DFT results

| Compound | Symmetry | Theory | Result |
|---|---|---|---|
| BaAlNbO5 | C2/c | r2SCAN | me* at 3° from c 0.69 m₀; conduction-band effective mass 3° off the bc-plane normal 11 m₀; effective electron mass in the b direction 23 m₀ |
| GdTa6Cl18 | R-3 | r2SCAN+rVV10 | valence band effective density of states Nv at 300 K 2e+20 cm^-3; energy separation to the next valence band of the same spin 1.19 eV; depth of the opposite-spin valence-band top below the VBM 1.21 eV |